r2SCAN run on monoclinic Np₃BiK₄O₁₂ (C2/m, monoclinic) finished: calculated fundamental gap including spin–orbit effects = 0.49 eV
r2SCAN run on tetragonal Tl₃AuLi₄ (P4/mmm, tetragonal) finished: mean Bader basin volume V_Bader of Li = 3.7 Å^3, mean Bader basin volume V_Bader of Au = 31.2 Å^3, mean Bader basin volume V_Bader of Tl = 35.3 Å^3
r2SCAN run on rhombohedral ZnFe₃Sb₁₂ (R-3, rhombohedral) finished: calculated band gap E_g = 0.0 eV
r2SCAN run on hexagonal Ga₃NbTi₅ (P6₃/mcm, hexagonal) finished: 11 component of the elastic stiffness tensor in Voigt notation = 251 GPa, 12 component of the elastic stiffness tensor in Voigt notation = 102 GPa, 13 component of the elastic stiffness tensor in Voigt notation = 58.1 GPa, 33 component of the elastic stiffness tensor in Voigt notation = 251 GPa, 44 component of the elastic stiffness tensor in Voigt notation = 70.9 GPa
r2SCAN run on cubic Si₃As₄ (P-43m, cubic), -3% [111] uniaxial strain finished: lattice parameter along the a axis = 5.295 Å, theoretical density = 4.299 g/cm3, ⟨d_NN⟩ = 2.370 Å, shortest As–neighbor distance in the first coordination shell = 2.364 Å, longest As–neighbour distance in the first coordination sphere = 2.405 Å, average strain perpendicular to the loading direction = 0.565 %
r2SCAN run on tetragonal InPtMg (I4mm, tetragonal), (100) facet, film thickness 12.1 Å finished: near-Fermi-level density of states (DOS, window half-width ≈ 0.2 eV) = 0.265 states/eV per atom
r2SCAN run on FeCo3Ga2 (P4/mmm), (001) surface, ending in Ga over Co and Ga finished: vacuum work function = 3.8 eV
PBEsol run on rock salt lead monosulfide, ε_biax = +2% in the (111) plane, all other strains zero finished: lowest Γ-point phonon frequency excluding acoustic modes (imaginary reported as negative) = 22.77 cm^-1
HSE06 run on ScHfAu4, (010) film, about 9 Å thick ({100} on the underlying tetragonal axes), with Hg for the outermost Au finished: near-Fermi-level density of states (DOS, window half-width ≈ 0.2 eV) = 0.380 states/eV per atom
r2SCAN run on rhombohedral InPd₂RuSc₄ (R-3m, rhombohedral) finished: 11 component of the elastic stiffness tensor in Voigt notation = 163 GPa, 12 component of the elastic stiffness tensor in Voigt notation = 95.2 GPa, 13 component of the elastic stiffness tensor in Voigt notation = 75.1 GPa, 33 component of the elastic stiffness tensor in Voigt notation = 166 GPa, 44 component of the elastic stiffness tensor in Voigt notation = 38.9 GPa, 14 component of the elastic stiffness tensor in Voigt notation = -9.0 GPa
r2SCAN+U+rVV10 run on trigonal VPbRbCl₆ (P312, trigonal) finished: enthalpy of formation = -1.6 eV atom⁻¹
GAM run on fluorite-type magnesium difluoride finished: polycrystalline shear modulus in the Voigt-Reuss-Hill approximation = 30.09 GPa, modulus of elasticity (Hill average) = 82.39 GPa, elastic stiffness c11 = 271.1 GPa, elastic stiffness c12 = 22.09 GPa, elastic stiffness c44 = 4.66 GPa; vs observed: MgF2 (P42/mnm): Young's modulus = 114 GPa (298 K, Irtran 1); MgF2 (rutile, P42/mnm): shear modulus = 54.6 GPa (single crystal, 293 K, Hill average from single-crystal constants, ultrasonic pulse)